r2SCAN+rVV10 gives Pa2Br8F (space group #71) a mean Pa Bader volume of 19.6 Å^3, a mean Br Bader volume of 40.0 Å^3 and a mean F Bader volume of 15.1 Å^3.

r²SCAN predicts that Au31Mn9 (space group #83) has a mean Mn Bader volume of 11.1 Å^3 and a mean Au Bader volume of 18.7 Å^3.

r2SCAN+rVV10 gives SbKr3F11 (space group #2) a mean Sb Bader volume of 8.1 Å^3, a mean Kr Bader volume of 22.8 Å^3 and a mean F Bader volume of 15.1 Å^3.

r²SCAN gives Au5Al2Bi (space group Immm) a mean Au Bader volume of 24.3 Å^3, a mean Al Bader volume of 6.6 Å^3 and a mean Bi Bader volume of 22.9 Å^3.

r2SCAN+rVV10 gives InBiSe2 (space group #12) a mean Bi Bader volume of 38.6 Å^3, a mean In Bader volume of 16.8 Å^3 and a mean Se Bader volume of 32.6 Å^3.

r²SCAN gives Y4N3 (space group #139) a mean Y Bader volume of 15.8 Å^3 and a mean N Bader volume of 16.7 Å^3.

r²SCAN gives PdAg4F5 (space group #87) a mean Ag Bader volume of 17.9 Å^3, a mean Pd Bader volume of 13.8 Å^3 and a mean F Bader volume of 12.3 Å^3.

r²SCAN gives ScNaAs2O7 (space group #5) a mean Na Bader volume of 8.5 Å^3, a mean Sc Bader volume of 8.5 Å^3, a mean As Bader volume of 7.5 Å^3 and a mean O Bader volume of 15.9 Å^3.

r²SCAN predicts that ordered CaCu2As1.5P0.5 (space group #115) has a mean Ca Bader volume of 13.5 Å^3, a mean Cu Bader volume of 14.0 Å^3, a mean As Bader volume of 22.8 Å^3 and a mean P Bader volume of 20.1 Å^3.

r²SCAN gives BaAl2Ge2 (space group I4/mmm) a mean Ba Bader volume of 26.2 Å^3, a mean Al Bader volume of 15.4 Å^3 and a mean Ge Bader volume of 29.7 Å^3.

r²SCAN predicts that NiIr5Zn6 (space group Cmmm) has a mean Ni Bader volume of 11.9 Å^3, a mean Ir Bader volume of 17.7 Å^3 and a mean Zn Bader volume of 9.8 Å^3.

r²SCAN predicts that CaNbPd6 (space group P4/mmm) has a mean Ca Bader volume of 11.4 Å^3, a mean Nb Bader volume of 12.7 Å^3 and a mean Pd Bader volume of 17.5 Å^3.